Calculated properties

| Compound | Symmetry | Method | Remark | Result |
|---|---|---|---|---|
| monoclinic Sr-In-Sn compound Sr2In3Sn | Cm | r2SCAN+SOC | - | unit cell volume (12 atoms) 362.6 Å³; volume per atom 30.22 Å³ |
| monoclinic Fe-Al-Ga compound Fe2AlGa3 | C2 | SevenNet-0 (machine-learned potential) | doubtful: it relaxed to a cell whose proportions differ from the given one's by over 8% | conventional cell volume 158.0 Å³; number of formula units Z 2 |